Mg2ZnS3 (Cmc21) (temperature: 300, mass of: Zn, mass: 24.3) was studied in Boltzmann equation in the hybrid HSE06, with Zn's mass set to 24.3, where its average κL at 300 K (HSE06 BTE, one element's mass modified) equals 28.58 W/m·K, its largest principal value of the HSE06 BTE lattice thermal conductivity tensor at 300 K after mass substitution on one element equals 29.46 W/m·K, its smallest principal value of the HSE06 BTE lattice thermal conductivity tensor at 300 K with the mass of one element artificially altered equals 26.98 W/m·K, its ratio of maximum to minimum directional lattice thermal conductivity at 300 K from the Boltzmann transport equation with HSE06 and a modified atomic mass for one element equals 1.09, its directionally averaged lattice thermal conductivity of the isotopically pure crystal at 300 K from the Boltzmann transport equation using HSE06, with an altered atomic mass for one element equals 29.91 W/m·K and its mean frequency-normalised phonon broadening at 300 K from HSE06 Boltzmann transport with one element's atomic mass artificially changed equals 0.70 %.